FeZr2Si2 (No. 12) by r2SCAN meta-GGA → rigidity modulus 95.6 GPa, elastic modulus 236 GPa, Poisson's ratio ν 0.23, mass density 6.00 g cm⁻³, modulus of hydrostatic compression 146 GPa, universal anisotropy index A^U 0.43
Sr3Ag2Au3 (Cmcm) by r2SCAN+rVV10 → rigidity modulus 21 GPa, elastic modulus 55 GPa
KMo2P3O12 (No. 19) by r2SCAN+U → rigidity modulus 50 GPa, elastic modulus 129 GPa
Pb5Sc6 (No. 72) by r2SCAN meta-GGA → rigidity modulus 39.8 GPa, elastic modulus 99.9 GPa, Poisson's ratio ν 0.26, mass density 8.03 g cm⁻³, modulus of hydrostatic compression 67.7 GPa, universal anisotropy index A^U 0.10
Cr3AgO8 (No. 12) by r2SCAN+U → rigidity modulus 29.2 GPa, elastic modulus 74.2 GPa, Poisson's ratio ν 0.27, mass density 4.07 g cm⁻³, modulus of hydrostatic compression 42.1 GPa, universal anisotropy index A^U 1.5
MgNdSi2 (No. 141) by r2SCAN meta-GGA → rigidity modulus 57.1 GPa, elastic modulus 138 GPa, Poisson's ratio ν 0.21, mass density 4.48 g cm⁻³, modulus of hydrostatic compression 77.9 GPa, universal anisotropy index A^U 0.07
Cs3SbO3 (No. 198) by r2SCAN+rVV10 → rigidity modulus 8.2 GPa, elastic modulus 22.0 GPa, Poisson's ratio ν 0.34, mass density 5.05 g cm⁻³, modulus of hydrostatic compression 22.7 GPa, universal anisotropy index A^U 1.3
Sr2Pd6Sb (C2/m) by r2SCAN meta-GGA → rigidity modulus 28.6 GPa, elastic modulus 78.0 GPa, Poisson's ratio ν 0.37, mass density 8.57 g cm⁻³, modulus of hydrostatic compression 96.8 GPa, universal anisotropy index A^U 0.65
BiAgRb2 (No. 63) by r2SCAN+rVV10 → rigidity modulus 7.1 GPa, elastic modulus 18.7 GPa, Poisson's ratio ν 0.32, mass density 5.27 g cm⁻³, modulus of hydrostatic compression 16.9 GPa, universal anisotropy index A^U 2.4
RhNiSe4 (No. 10) by r2SCAN+rVV10 → rigidity modulus 25.8 GPa, elastic modulus 68.6 GPa, Poisson's ratio ν 0.33, mass density 7.06 g cm⁻³, modulus of hydrostatic compression 59.6 GPa, universal anisotropy index A^U 2.1
Re4Tc5Ge (Amm2) by r2SCAN meta-GGA → rigidity modulus 114 GPa, elastic modulus 306 GPa
Al5Ru6Sc (No. 71) by r2SCAN meta-GGA → rigidity modulus 98.7 GPa, elastic modulus 255 GPa, Poisson's ratio ν 0.29, mass density 7.89 g cm⁻³, modulus of hydrostatic compression 205 GPa, universal anisotropy index A^U 0.12
PtNiTiMg (No. 216) by r2SCAN meta-GGA → rigidity modulus 51.7 GPa, elastic modulus 140 GPa, Poisson's ratio ν 0.35, mass density 9.30 g cm⁻³, modulus of hydrostatic compression 156 GPa, universal anisotropy index A^U 3.0
TiNb3C4 (R-3m) by r2SCAN meta-GGA → rigidity modulus 210 GPa, elastic modulus 510 GPa
LaMg5Ir2 (Immm) by r2SCAN meta-GGA → rigidity modulus 33 GPa, elastic modulus 85 GPa
hexagonal LiZnSb (P63mc) by r2SCAN meta-GGA → rigidity modulus 32 GPa, elastic modulus 78 GPa
FeOsO4 (I41md) by r2SCAN+U → rigidity modulus 94 GPa, elastic modulus 248 GPa
K2H2P2O6·2H2O (No. 14) by r2SCAN meta-GGA → rigidity modulus 14.2 GPa, elastic modulus 36.8 GPa, Poisson's ratio ν 0.29, mass density 2.16 g cm⁻³, modulus of hydrostatic compression 28.7 GPa, universal anisotropy index A^U 0.46
Pt3Rh3Mo2 (No. 6) by r2SCAN meta-GGA → rigidity modulus 102 GPa, elastic modulus 274 GPa, Poisson's ratio ν 0.34, mass density 15.4 g cm⁻³, modulus of hydrostatic compression 290 GPa, universal anisotropy index A^U 0.23
merenskyite (palladium ditelluride) by r2SCAN+rVV10 → rigidity modulus 27 GPa, elastic modulus 70 GPa
PtSnS3 (R-3) by r2SCAN+rVV10 → rigidity modulus 19 GPa, elastic modulus 48 GPa
Hf2ScP2 (No. 127) by r2SCAN meta-GGA → rigidity modulus 96.2 GPa, elastic modulus 234 GPa, Poisson's ratio ν 0.22, mass density 8.88 g cm⁻³, modulus of hydrostatic compression 137 GPa, universal anisotropy index A^U 0.07
AlZn2PdLa (No. 44) by r2SCAN meta-GGA → rigidity modulus 19.7 GPa, elastic modulus 54.9 GPa, Poisson's ratio ν 0.39, mass density 6.79 g cm⁻³, modulus of hydrostatic compression 84.9 GPa, universal anisotropy index A^U 2.8
NiSnF6 (R-3) by r2SCAN+U → rigidity modulus 31.5 GPa, elastic modulus 70.2 GPa, Poisson's ratio ν 0.11, mass density 4.67 g cm⁻³, modulus of hydrostatic compression 25.7 GPa, universal anisotropy index A^U 3.1
Ta2Ba2O7 (No. 139) by r2SCAN+rVV10 → rigidity modulus 62 GPa, elastic modulus 165 GPa
RhInSr3O6 (No. 167) by r2SCAN+rVV10 → rigidity modulus 67 GPa, elastic modulus 171 GPa
Al3Au2NiHf3 (No. 189) by r2SCAN meta-GGA → rigidity modulus 75.0 GPa, elastic modulus 194 GPa, Poisson's ratio ν 0.29, mass density 11.4 g cm⁻³, modulus of hydrostatic compression 155 GPa, universal anisotropy index A^U 0.70
Rh2YGe2 (No. 129) by r2SCAN meta-GGA → rigidity modulus 45.7 GPa, elastic modulus 125 GPa, Poisson's ratio ν 0.36, mass density 8.34 g cm⁻³, modulus of hydrostatic compression 153 GPa, universal anisotropy index A^U 0.06
InY2S (No. 194) by r2SCAN meta-GGA → rigidity modulus 40 GPa, elastic modulus 102 GPa
Mn4Sr3BaO12 (No. 229) by r2SCAN+U → rigidity modulus 124 GPa, elastic modulus 304 GPa
Ir2Ca2O7 (No. 227) by r2SCAN meta-GGA → rigidity modulus 89 GPa
α-plumbic oxide (No. 60) by r2SCAN+rVV10 → rigidity modulus 46 GPa, elastic modulus 123 GPa